First-principles data

Zn-alloyed AuSn₂ (Zn site fraction 8/16 on the Sn sublattice) / DFT (r2SCAN) (remark: it fails the test of stability) / relative formation volume ΔVf/V_elements 4.72 % / formation energy (E_form) -0.121 eV/atom / signed distance to the convex hull of competing phases (negative if stable) 0.061 eV/atom
Ni2AgIn2 in P4/mbm / DFT (r2SCAN) / distance to the convex hull 105 meV per atom / crystal binding energy relative to isolated atoms 3.47 eV per atom / D(EF) 0.44 per eV per atom / unrenormalised electronic heat capacity coefficient 5.20 mJ/(mol K²) / D_calc 9.46 g/cc
Ti7WN8 in Fm-3m / DFT (r2SCAN) / distance to the convex hull 53 meV per atom / crystal binding energy relative to isolated atoms 6.65 eV per atom / D(EF) 0.41 per eV per atom / unrenormalised electronic heat capacity coefficient 15.5 mJ/(mol K²) / D_calc 6.86 g/cc / E_form (SOC) -1.703 eV per atom
Cu₂HgS₄Sn in #121 / DFT (r2SCAN) / volume V at T = 300 K 21.56 Å3/atom / mass density at 300 K 5.53 g/cc / bulk modulus without zero-point or thermal effects 71 GPa / inverse compressibility at 0 K 70 GPa / inverse compressibility at 300 K 68 GPa / constant-pressure heat capacity at 300 K 186.4 J/(mol K); vs observed: density = 5.56 g/cm³ (tetragonal, directly measured, not X-ray)
Al₃Ca₂Ir₂ in #12 / DFT (r2SCAN) / distance to the convex hull 4 meV per atom / crystal binding energy relative to isolated atoms 4.94 eV per atom / D(EF) 0.46 per eV per atom / unrenormalised electronic heat capacity coefficient 7.56 mJ/(mol K²) / D_calc 6.50 g/cc / E_form (SOC) -0.758 eV per atom
GeTeSe in P21/m / r2SCAN+rVV10 / distance to the convex hull 76 meV per atom / crystal binding energy relative to isolated atoms 3.19 eV per atom / D(EF) 0.03 per eV per atom / unrenormalised electronic heat capacity coefficient 0.18 mJ/(mol K²) / D_calc 5.74 g/cc / E_form (SOC) -0.097 eV per atom; vs observed: GeTeSe (β): density = 5.2 g/cm³ (after shock compression)
Ba2AuP3 in Fmmm / r2SCAN+rVV10 / distance to the convex hull 121 meV per atom / crystal binding energy relative to isolated atoms 4.06 eV per atom / D(EF) 0.33 per eV per atom / unrenormalised electronic heat capacity coefficient 4.74 mJ/(mol K²) / D_calc 5.92 g/cc / E_form (SOC) -0.914 eV per atom
CoHfIrSc in #216, (110) slab, 6.7 Å film / PBEsol+DMFT / Sommerfeld coefficient γ 9.252 mJ/(mol K²)